Simulation summary

| Compound | Symmetry | Case | Theory | Result |
|---|---|---|---|---|
| CaAu6Al4 intermetallic | P-6m2, No. 187 | - | DFT (r2SCAN) | ε1 at 633 nm -14; ε″(633 nm) 19 |
| SrCo3B2 | P6/mmm | neutral Co vacancy, 36-atom cell | SG4 | density of electronic states g(E) within roughly 0.4 eV on either side of the Fermi level 0.552 states/eV per atom |